DFT results

In2Al2NP3 (P3m1, #156) by r2SCAN (remark: doubtful: the result may have an error that comes from the set-up or the analysis) → first-shell ⟨d⟩ at the In site 2.416 angstrom